Mg3Be (space group P63/mmc, hexagonal)
functional: GGA-PBEsol
energy of formation: 0.24 eV/atom